{"compound": "TiTa17C9", "space_group": "R3m", "method": "r2SCAN meta-GGA", "unit-cell volume (hexagonal axes, Z = 3) [Å³]": 1115}
{"compound": "YGa2", "space_group": "P6/mmm", "method": "r2SCAN meta-GGA", "unit-cell volume (Z = 1) [Å³]": 62.49}
{"compound": "Ca3In2Si3O12 garnet", "method": "r2SCAN meta-GGA", "unit-cell volume (160 atoms) [Å³]": 1874, "volume per atom [Å³]": 11.71}
{"compound": "Y4SiGeTe2", "space_group": "Cmmm", "method": "PET-OMAD-S (machine-learned potential)", "unit-cell volume (16 atoms) [Å³]": 419.0}
{"compound": "Sr3Al2As4", "space_group": "C2/c", "method": "MACE-MPA-0 (machine-learned potential)", "unit-cell volume [Å³]": 979.5, "number of atoms in the cell": 36, "volume per atom [Å³]": 27.21}
{"compound": "RuNbO4", "space_group": "Cmmm", "method": "DFT (PBEsol)", "unit-cell volume (12 atoms) [Å³]": 132.4, "volume per atom [Å³]": 11.03}
{"compound": "ScMoV4", "space_group": "F-43m", "method": "PET-OMat-S (machine-learned potential)", "unit-cell volume (24 atoms) [Å³]": 365.8, "volume per atom [Å³]": 15.24}
{"compound": "HfOs", "space_group": "Pm-3m", "method": "r2SCAN meta-GGA", "unit-cell volume [Å³]": 34.16, "number of formula units Z": 1}
{"compound": "Ag2Te2Se", "space_group": "C2/m", "method": "r2SCAN meta-GGA", "unit-cell volume (Z = 2) [Å³]": 263.5}
{"compound": "Hf5CN4", "space_group": "R-3m", "method": "MACE-MPA-0 (machine-learned potential)", "unit-cell volume (hexagonal axes) [Å³]": 353.8, "number of atoms in the cell": 30}
{"compound": "BN", "space_group": "Fmm2", "method": "GFN1-xTB (tight binding)", "unit-cell volume [Å³]": 74.28, "number of atoms in the cell": 8}
{"compound": "spinel CdFe2O4", "space_group": "Fd-3m", "method": "DFT (PBE)", "unit-cell volume (Z = 8) [Å³]": 676.5}
{"compound": "La3SnO2", "space_group": "I4/mmm", "method": "r2SCAN+rVV10", "unit-cell volume [Å³]": 281.6, "number of atoms in the cell": 12, "volume per atom [Å³]": 23.47}
{"compound": "Zr2TiAg3", "space_group": "P4/mmm", "method": "SevenNet-l3i5 (machine-learned potential)", "unit-cell volume [Å³]": 114.5, "number of atoms in the cell": 6, "volume per atom [Å³]": 19.08}
{"compound": "C12H8Cl2N2Pb", "space_group": "C2/c", "method": "r2SCAN+rVV10", "unit-cell volume [Å³]": 1241, "number of formula units Z": 4}
{"compound": "TiAgAl2", "space_group": "P-6m2", "method": "PET-OMat-S (machine-learned potential)", "unit-cell volume [Å³]": 66.56, "number of atoms in the cell": 4, "volume per atom [Å³]": 16.64}